First-principles data

According to GGA-PBEsol, GaAlN$_{2}$ in P4/mmm, no. 123 (external pressure of 20 GPa) has a computed smallest direct gap of 2.864 eV.